Computed values

PuNiCsS₃ (Cmcm, No. 63) by r²SCAN+rVV10 => shortest Ni–S bond length 2.26 Å, shortest Pu–S bond length 2.67 Å, shortest Cs–S bond length 3.50 Å
Ga₂PtY (Cmcm, No. 63) by r2SCAN => minimum Ga–Ga interatomic distance 2.60 Å, shortest Pt–Ga bond length 2.63 Å, shortest Y–Pt bond length 2.93 Å
HfVAl (Amm2) by r2SCAN => minimum V–V interatomic distance 2.40 Å, shortest V–Al bond length 2.57 Å, shortest Hf–V bond length 3.01 Å, shortest Hf–Al bond length 3.03 Å
AlTi₂C MAX phase (P6₃/mmc, No. 194) by r2SCAN => shortest Ti–C bond length 2.10 Å, shortest Ti–Al bond length 2.89 Å
La₄As₃Se (P2/c, No. 13) by r²SCAN+rVV10 => shortest La–As bond length 3.03 Å, shortest La–Se bond length 3.11 Å
AlInPb₂S₅ (Cmc2₁, No. 36) by r2SCAN => shortest Al–S bond length 2.21 Å, shortest In–S bond length 2.58 Å, shortest Pb–S bond length 2.79 Å
Mg₁₇Ba₂ (R3̄m, No. 166) by r2SCAN => minimum Mg–Mg interatomic distance 3.03 Å, shortest Ba–Mg bond length 3.74 Å
TiIr6Ga5 (Immm) by r2SCAN => shortest Ir–Ga bond length 2.61 Å, shortest Ti–Ir bond length 2.66 Å
Ta₂Se (C2/m, No. 12) by r2SCAN => shortest Ta–Se bond length 2.63 Å
AlPd₄Mg₃ (I4/mmm, No. 139) by r2SCAN => shortest Mg–Pd bond length 2.67 Å, shortest Pd–Al bond length 2.67 Å
Ni₅Cs₆F₁₆ (Cmce, No. 64) by r²SCAN+U => shortest Ni–F bond length 1.94 Å, shortest Cs–F bond length 2.98 Å
CsCdPuSe3 (Cmcm) by r²SCAN+rVV10 => shortest Cd–Se bond length 2.60 Å, shortest Pu–Se bond length 2.95 Å, shortest Cs–Se bond length 3.59 Å